Pmc21 InGaN2(110) [wurtzite (10-10)] on P212121 BaGeO3(001)
functional: r2SCAN+rVV10 with HSE06 band edges
valence band offset of the film with respect to the substrate: 2.31 eV
conduction band offset of the film with respect to the substrate: -1.60 eV

BaF2 (111)/RbAlF4 (001) heterointerface
functional: r2SCAN+rVV10 with HSE06 band edges
valence band offset of the film with respect to the substrate: -1.36 eV
conduction band offset of the film with respect to the substrate: -2.18 eV

P63mc InN(10-10) on Fm-3m CaO(100)
functional: r2SCAN+rVV10 with HSE06 band edges
valence band offset of the film with respect to the substrate: 1.21 eV
conduction band offset of the film with respect to the substrate: -3.42 eV

MgO (100)/AlN (10-10) heterointerface
functional: r2SCAN+rVV10 with HSE06 band edges
remark: this method missed its lab check
valence band offset of the film with respect to the substrate: -1.10 eV
conduction band offset of the film with respect to the substrate: -0.05 eV
measured: the interface of AlN with MgO: valence band offset = 0.2 eV (AlN's edge is the higher, film, XPS), conduction band offset = 1.5 eV (MgO's edge is the higher, film, XPS)

MgSiN2 (010)/CaSb2O6 (10-12) heterointerface
functional: r2SCAN+rVV10 with HSE06 band edges
valence band offset of the film with respect to the substrate: 2.65 eV
conduction band offset of the film with respect to the substrate: 3.43 eV

WO3 (001)/MgIn2S4 (100) heterointerface
functional: r2SCAN+rVV10 with HSE06 band edges
valence band offset of the film with respect to the substrate: -1.28 eV
conduction band offset of the film with respect to the substrate: -2.35 eV

cubic ZrO2 (110)/AlInP2 (100) [zincblende (110)] heterointerface
functional: r2SCAN+rVV10 with HSE06 band edges
valence band offset of the film with respect to the substrate: -3.16 eV
conduction band offset of the film with respect to the substrate: -0.35 eV

HgCdTe2 (100) [zincblende (110)]/Ag2O3 (110) heterointerface
functional: r2SCAN+rVV10 with HSE06 band edges
valence band offset of the film with respect to the substrate: 1.31 eV
conduction band offset of the film with respect to the substrate: 0.04 eV

GeS (001)/Gd3Ga5O12 (110) heterointerface
functional: r2SCAN+rVV10 with HSE06 band edges
remark: 4f levels left out
valence band offset of the film with respect to the substrate: 3.33 eV
conduction band offset of the film with respect to the substrate: -0.18 eV

BaS (100)/BaSe (100) heterointerface
functional: r2SCAN+rVV10 with HSE06 band edges
valence band offset of the film with respect to the substrate: -0.742 eV
conduction band offset of the film with respect to the substrate: -0.344 eV

SrMg2As2 (0001)/GaAs (111)A heterointerface, coincidence cell 3
functional: r2SCAN+rVV10 with HSE06 band edges
valence band offset of the film with respect to the substrate: -0.787 eV
conduction band offset of the film with respect to the substrate: -0.234 eV

P-4m2 AlInAs2(112) [zincblende (110)] on F-43m BeTe(110)
functional: r2SCAN+rVV10 with dielectric-dependent hybrid r2SCAN band edges
remark: not checked against measurements
valence band offset of the film with respect to the substrate: 0.23 eV
conduction band offset of the film with respect to the substrate: -0.90 eV